## ScHfIr$_{2}$ (No. 123)
r²SCAN+SOC results
remark: doubtful: it includes the strain energy of another functional's geometry
formation energy per atom: -1.05 eV atom⁻¹